{"formula": "cubic Ir2MgSc", "sg": "Fm-3m, #225", "xc": "phonons alone in r2SCAN, at 300 K", "r2SCAN electron mean free path at room temperature [nm]": 24.9}
{"formula": "rhombohedral SrTiO3 (STO)", "sg": "R3m, #160", "xc": "DFT-PBEsol", "average high-frequency dielectric constant": 6.235, "zero-frequency electronic refractive index (directional average)": 2.497, "ne − no": -0.018, "measured": "SrTiO3 (Pm-3m): electronic permittivity 6.1 (from refractive index squared), refractive index 2.409 (single crystal, at 589 nm, Verneuil boule); SrTiO3 (phase not stated): size of the birefringence 0.0024 (single crystal, fully 18O-substituted, approximate low-temperature maximum, under 1.40 kV/cm along [110], rotating analyzer)"}